When the (081) surface of Li6Sr5 [Cmmm] is calculated with DFT-PBEsol, the electron work function is 2.76 eV. We ran PET-OMat-S (machine-learned potential) on SrAg2S2 [P-3m1] and found that its lowest optical-branch frequency at the BZ center (negative for an imaginary mode) is 58.52 cm^-1. We ran DFT (r2SCAN) on intermetallic CaLa2Ir [R3m, #160] and found that its D_calc is 5.59 g cm⁻³. We ran DFT (r2SCAN) on intermetallic LaIrIn4Ga [P4/mmm, #123] and found that its average Bader charge of La is 1.27 e, its average Bader charge of Ir is -1.38 e, its average Bader charge of In is 0.17 e and its average Bader charge of Ga is -0.58 e. We ran HISS on Zn2Cd3STe4 [R3m, #160] and found that its average electron effective mass is 0.17 m₀. When Na4TiO4 (sodium titanium oxide) [P-1, #2] (absolute temperature 300 K) is calculated with DFT (r2SCAN), the lattice thermal conductivity (κl) along [100] is 3.6 W/(m·K), the phonon thermal conductivity along b is 3.6 W/(m·K) and the lattice thermal conductivity along the c axis is 3.9 W/(m·K). When Co2Ni6Ir [C2/m] is calculated with DFT (r2SCAN), the shear elastic modulus is 102 GPa, the elastic modulus is 267 GPa, the Poisson ratio (ν) is 0.31, the D_calc is 11 g cm⁻³, the inverse volume compressibility is 228 GPa and the universal elastic anisotropy index is 1.5. When BeAg2SiTe4 [I-42m, #121] is calculated with r2SCAN with the gap of HSE06, with independent particles, the k (film, λ = 365 nm) is 0.80 and the Re(ñ) of the film at 365 nm is 3.53. We ran r2SCAN+rVV10 on the VB(010) [Cmcm]/AgGaSe2(101) [I-42d] interface and found that its shortest interatomic distance across the interface is 2.23 Å and its interface dipole potential step ΔV is -1.15 eV. We ran DFT (r2SCAN) on intermetallic Zr3Ni2Cu4 [P-62m, #189] and found that its n(Zr 4d) per atom summed over filled states is 3.2, its centroid of the occupied Zr 4d PDOS (EF = 0) is -2.40 eV, its n(Ni 3d) per atom summed over filled states is 8.8, its centroid of the occupied Ni 3d PDOS (EF = 0) is -2.39 eV, its n(Cu 3d) per atom summed over filled states is 9.7 and its centroid of the occupied Cu 3d PDOS (EF = 0) is -3.26 eV. We ran DFT (LDA) on Li3PSe4 [Pmn21, #31] and found that its average electron effective mass is 0.64 m₀. We ran DFT (r2SCAN) on the (1 2 1) surface of Mg3MoN4 (magnesium molybdenum nitride) [P2/c, #13] and found that its surface energy σ is 1.04 J/m2. We ran DFT (r2SCAN) on intermetallic IrPd2Al4 [Cmmm, #65] and found that its second-order elastic constant C11 is 241 GPa, its second-order elastic constant C12 is 128 GPa, its second-order elastic constant C13 is 123 GPa, its second-order elastic constant C22 is 298 GPa, its second-order elastic constant C23 is 90.7 GPa and its second-order elastic constant C33 is 257 GPa. When TeAsI [P21/m, #11] is calculated with HLE16, the average electron effective mass is 0.46 m₀. We ran DFT (r2SCAN) on TaNb7C4 [Cm] (middle pair) (remark: doubtful: the cells may differ in a second way, such as a distortion that only some of them made, so their differences needn't come from the stated change) and found that its pair interaction energy (negative = attractive) is -0.075 eV. When AuAl5Te8 (gold aluminum telluride) [P-42m, #111] is calculated with r2SCAN+rVV10, the average Bader charge of Au is -0.27 e, the average Bader charge of Al is 1.96 e and the average Bader charge of Te is -1.19 e.